Computed values

Crystal; Symmetry; Theory; Remark; Result; experiment
monoclinic GeKRbS2Se; No. 12; r2SCAN+rVV10; -; incompressibility 20 GPa; -
BiFeO3; R3m; PBEsol+U; without LO-TO splitting; highest optical phonon frequency at Γ 604 cm^-1; BiFeO3 (R3c): highest zone-centre phonon 598.84 cm⁻¹ (E mode, highest Raman-active mode)
hexagonal Ag6Al4Ca; No. 187; r²SCAN; -; heat of formation -0.12 eV per atom; -
monoclinic AsBa3Ga; No. 12; r2SCAN+rVV10; -; "Ba 5p orbital occupancy per atom 6.0; DOS-weighted average of E − EF over occupied Ba 5p states -14.21 eV; Ga 4s orbital occupancy per atom 1.4; DOS-weighted average of E − EF over occupied Ga 4s states -5.56 eV; Ga 4p orbital occupancy per atom 2.9; As 4s orbital occupancy per atom 1.8"; -